Simulation summary

Calculations on YNiH4 (Cmcm, orthorhombic) (element: Ni) with r2SCAN, harmonic yield a r2SCAN rms vibrational amplitude of Ni per Cartesian direction at 298 K of 0.088 Å.